compound	space group	theory	result
monoclinic BaMg₃O₁₄P₄	No. 14	r2SCAN meta-GGA	rms displacement along one axis at 0 K (Ba) 0.037 Å; rms displacement along one axis at 0 K (Mg) 0.052 Å; rms displacement along one axis at 0 K (P) 0.040 Å; rms displacement along one axis at 0 K (O) 0.056 Å
cubic Nd₂O₇Zr₂	No. 227	r2SCAN meta-GGA	rms displacement along one axis at 0 K (Nd) 0.036 Å; rms displacement along one axis at 0 K (Zr) 0.033 Å; rms displacement along one axis at 0 K (O) 0.057 Å
ErCu2Ge2	I4/mmm	r2SCAN meta-GGA	rms displacement along one axis at 0 K (Er) 0.035 Å; rms displacement along one axis at 0 K (Cu) 0.046 Å; rms displacement along one axis at 0 K (Ge) 0.040 Å
orthorhombic F₅Fe₄O₃	No. 63	r2SCAN+U	rms displacement along one axis at 0 K (Fe) 0.040 Å; rms displacement along one axis at 0 K (O) 0.056 Å; rms displacement along one axis at 0 K (F) 0.061 Å